DFT results

r²SCAN run on YbIrSn [P-62m], 193Ir Mössbauer spectrum finished: average Mössbauer isomer shift (IS) referenced to iridium metal = 0.82 mm/s
HSE06 + SOC run on zinc-blende mercury selenide finished: intrinsic Seebeck coefficient at 300 K with DOS scattering = -67 uV/K, intrinsic Seebeck coefficient at 600 K with DOS scattering = -58 uV/K, intrinsic Seebeck coefficient at 900 K with DOS scattering = -52 uV/K
r2SCAN+rVV10 with HSE06 band edges run on NaBr (100) [Fm-3m]/Ag₂GeS₃ (110) [Cmc2₁] heterojunction finished: VBM of NaBr relative to Ag₂GeS₃ = -1.41 eV, CBM of NaBr relative to Ag₂GeS₃ = 2.31 eV
TM run on rhombohedral ordered In₀.₈Al₀.₂P [R3m, No. 160] finished: mean atomic volume = 24.3 Å3/atom